Computed values

Y2PtAg in Fm-3m; DFT (r2SCAN); plasma frequency: 5.27 eV; rms Fermi velocity: 6.35 ×10⁵ m/s; resistivity times mean free path: 11.4 ×10⁻¹⁶ Ω m²
Hf6AuAl2 in P-62m; DFT (r2SCAN); plasma frequency: 4.00 eV; rms Fermi velocity: 4.39 ×10⁵ m/s; resistivity times mean free path: 13.9 ×10⁻¹⁶ Ω m²; lowest plasma frequency: 1.80 eV; highest plasma frequency: 6.44 eV; resistivity times mean free path along best axis: 5.60 ×10⁻¹⁶ Ω m²